Calculated properties

formula	symmetry	system	theory	result
AgGe2Y2	C2/m	-	r2SCAN	occupation n_4d per Y atom 2.1; Y 4d-band center vs. EF (occupied states) -2.29 eV; occupation n_4d per Ag atom 9.7; Ag 4d-band center vs. EF (occupied states) -5.63 eV; occupation n_4s per Ge atom 1.4; Ge 4s-band center vs. EF (occupied states) -8.99 eV
Y2ReC2	Pnma	-	r2SCAN	real dielectric function ε1(633 nm) 5.6; imaginary permittivity ε″ at 633 nm 13
Se2Si	P21/c	-	r2SCAN+rVV10	Si RMS displacement per axis at 0 K 0.052 Å; Se RMS displacement per axis at 0 K 0.050 Å
Ta4ZnSiC2	P-6m2	-	r2SCAN	occupation n_5d per Ta atom 4.0; Ta 5d-band center vs. EF (occupied states) -3.50 eV; occupation n_3d per Zn atom 9.9; Zn 3d-band center vs. EF (occupied states) -6.99 eV; occupation n_3p per Si atom 2.9; Si 3p-band center vs. EF (occupied states) -3.61 eV
Bi8La4Zn3	I-42m	-	r2SCAN+rVV10	worst-axis ρ0λ 185 ×10⁻¹⁶ Ω m²
SnSb4Se7	P-3m1	-	r2SCAN+rVV10	cell volume per atom 27 Å^3/atom
AlGa2Ti5	I4/mmm	-	r2SCAN	occupation n_3p per Al atom 2.6; Al 3p-band center vs. EF (occupied states) -2.43 eV
BaPtSn	C2/m	-	r2SCAN	Ba 5d PDOS at EF (states/eV/Ba atom) 0.38; Pt 5d PDOS at EF (states/eV/Pt atom) 0.26; Sn 5s PDOS at EF (states/eV/Sn atom) 0.051; Sn 5p PDOS at EF (states/eV/Sn atom) 0.45
CuFe2O12V3	P-1	-	r2SCAN+U with the gap of HSE06, with independent particles	film extinction coefficient at 248 nm 0.85; Re(ñ) of the film at 248 nm 2.49
chalcopyrite LiInTe2	I-42d	-	r2SCAN+rVV10	shear modulus G 12 GPa; Young modulus 30 GPa
Ba2MnMoO6	Fm-3m	-	PBEsol+DMFT	max. long-lived d moment (PM state) 4.681 Bohr magnetons; largest unscreened (instantaneous) d-shell local moment 4.713 Bohr magnetons
Br3Cl3Fr2Pt2	R-3m	-	PET-MAD-S 1.6 (machine-learned potential)	ΔHf -1.2 eV/atom
NbSe8Ti3	R-3m	-	r2SCAN+rVV10	L* value 61; a* 16; b* (CIELAB color) 5; CIELAB chroma 17
theta-Al2O3	-	N dopant on an O site adjacent to an interstitial H atom	HSE06	total magnetic moment in charge state +2 0 Bohr magnetons; total magnetic moment in charge state 0 0 Bohr magnetons; total magnetic moment in charge state -2 0 Bohr magnetons
CuRh2Sr3	R-3c	-	r2SCAN	plasma frequency 3.55 eV; square root of the mean-square Fermi velocity 4.84 ×10⁵ m/s; ρ0 × λ 21.7 ×10⁻¹⁶ Ω m²; minimum plasma frequency 1.71 eV; max. plasma freq. 5.66 eV; resistivity–mean free path product along the best axis 9.13 ×10⁻¹⁶ Ω m²
N3PuRa2	Cmcm	-	r2SCAN	occupation n_6d per Pu atom 2.2; occupied Pu 6d band center relative to the valence band maximum -2.96 eV; occupation n_5f per Pu atom 5.2; occupied Pu 5f band center relative to the valence band maximum -1.59 eV; occupation n_2p per N atom 4.0; occupied N 2p band center relative to the valence band maximum -2.48 eV